With r2SCAN+rVV10, we obtain for Sc2Mg2Co in I4/mmm a unit cell volume (Z = 2) of 200.2 Å³. With HSE06+D3(BJ), we obtain for 3R-tantalum disulfide a unit-cell volume (hexagonal axes) of 163.5 Å³, a number of atoms in the cell of 9 and a volume per atom of 18.17 Å³.